Computed values

| crystal | space group | method | average QTAIM atomic volume of Na [Å³] | average QTAIM atomic volume of Sc [Å³] | average QTAIM atomic volume of Bi [Å³] | average QTAIM atomic volume of O [Å³] |
|---|---|---|---|---|---|---|
| Na2Sc2Bi2O | I4/mmm | r2SCAN | 10.3 | 11.5 | 52.2 | 15.5 |